Calculated properties

| crystal | system | method | remark | vertical CTL (0 → -1) vs. VBM [eV] | vertical charge transition level below the CBM, charge 0 to -1 [eV] |
|---|---|---|---|---|---|
| non-crystalline AlN | Yb_Al, mean over sites | HSE06 | this method missed its lab check in oxides; a learned potential made the glass; often inside a band | 3.73 | -0.22 |